Computed values

## Mg<sub>5</sub>Zn (P-6m2, No. 187)
PBEsol results
volume of the conventional unit cell (Z = 1): 125.9 Å³